* Ga2Se3 (space group Pnma): r2SCAN+rVV10 cell volume (Z = 4) 516.8 Å³
* Ta2IrAl5 (space group C2/m): PBEsol volume of the unit cell (Z = 2) 250.4 Å³
* GeSi3 (space group Fmm2): PBEsol conventional cell volume 349.1 Å³, number of atoms in the cell 16
* PbFe$_2$BaO$_6$ (space group #123): MACE-MPA-0 (machine-learned potential) cell volume V 127.5 Å³, number of formula units Z 1, volume per atom 12.75 Å³
* D022 tantalum trialuminide: CHGNet 0.3.0 (machine-learned potential) conventional cell volume 128.3 Å³, number of atoms in the cell 8
* Ga$_2$NiCuZr$_8$ (space group #89): HSE06 volume of the unit cell 235.1 Å³, number of formula units Z 1
* In$_2$TlSr$_8$ (space group #12): r2SCAN cell volume V (Z = 2) 909.9 Å³
* Cu$_6$Ca$_3$As$_3$Sb$_2$P (space group #157): MACE-MPA-0 (machine-learned potential) unit cell volume (15 atoms) 311.3 Å³
* ScYAsTe (space group #160): vdW-DF-C09 unit cell volume (hexagonal axes, 12 atoms) 291.8 Å³
* AgCaAs (space group #216): PBEsol cell volume 270.8 Å³, number of formula units Z 4
* ZrSi5C6 (space group R3): PET-OMAD-S (machine-learned potential) volume of the unit cell (hexagonal axes, 36 atoms) 402.9 Å³
* HgCdBe$_2$S$_4$ (space group #82): HSE06 cell volume 304.7 Å³, number of atoms in the cell 16, volume per atom 19.05 Å³
* CoCu$_2$Br$_4$ (space group #121): PBEsol unit cell volume 334.1 Å³, number of formula units Z 2
* InNaPo$_2$ (space group #140): r2SCAN+rVV10 cell volume V (Z = 4) 527.2 Å³
* Mn$_3$LiCl$_8$ (space group #12): r2SCAN+rVV10 volume of the conventional unit cell 517.4 Å³, number of atoms in the cell 24, volume per atom 21.56 Å³
* V$_2$O$_3$F (space group #38): r2SCAN+U volume of the conventional unit cell (Z = 10) 631.8 Å³, volume per atom 10.53 Å³
* Mo$_2$Nb$_3$OsTe$_8$ (space group #1): r2SCAN+rVV10 cell volume (14 atoms) 369.9 Å³
* InMg$_2$Sr (space group #129): r2SCAN unit-cell volume 240.2 Å³, number of atoms in the cell 8
* gadolinium aluminium garnet (space group #164): HSE06 unit cell volume 227.0 Å³, number of atoms in the cell 20
* IrLaSi$_3$ (space group #107): PBE cell volume (Z = 2) 183.7 Å³
* orthorhombic lanthanum yttriate (space group #62): HSE06 cell volume V 303.6 Å³, number of formula units Z 4
* NbVO$_4$ (space group #65): r2SCAN conventional cell volume (12 atoms) 132.2 Å³, volume per atom 11.01 Å³
* magnesium diarsenate (space group #2): r2SCAN-L conventional cell volume (22 atoms) 261.7 Å³
* LuVO3 (space group Pm-3m): SevenNet-l3i5 (machine-learned potential) unit cell volume 57.43 Å³, number of atoms in the cell 5
* GaGe$_2$SbTe$_5$ (space group #156): rVV10 unit cell volume 269.5 Å³, number of formula units Z 1
* barium magnesium tetrafluoride (space group #63): HSE06 conventional cell volume 348.1 Å³, number of formula units Z 4
* Ti2VAu (space group P4/mmm): r2SCAN volume of the unit cell 63.26 Å³, number of atoms in the cell 4
* Si$_2$CGe (space group #115): PET-MAD-S 1.6 (machine-learned potential) cell volume (4 atoms) 59.79 Å³
* monoclinic Cd₁₀SeSTe₈ (space group Pm): PBE (remark: doubtful: it relaxed to a cell whose proportions differ from the given one's by over 8%) cell volume V 683.0 Å³, number of formula units Z 1
* VGdSrO$_4$ (space group #107): r2SCAN unit cell volume (Z = 2) 179.6 Å³, volume per atom 12.83 Å³
* Be$_{11}$SiB$_2$C$_4$ (space group #156): r2SCAN+rVV10 cell volume 132.1 Å³, number of formula units Z 1
* GeSi$_5$ (space group #119): WC volume of the unit cell 245.1 Å³, number of formula units Z 2